First-principles data

rhombohedral K3PS3 (space group R3m, rhombohedral) | SevenNet-l3i5 (machine-learned potential) | cell volume (hexagonal axes) 627.4 Å³ | number of formula units Z 3
rhombohedral ScRuFe2O6 (space group R3, rhombohedral) | DFT-PBEsol | unit cell volume (hexagonal axes, 30 atoms) 312.3 Å³
CaCuPuS3 (space group Cmcm) | DFT-r2SCAN | cell volume V 515.3 Å³ | number of atoms in the cell 24
SrCaMn4Ge4 (space group Cmmm) | DFT-PBEsol | unit cell volume 347.0 Å³ | number of formula units Z 2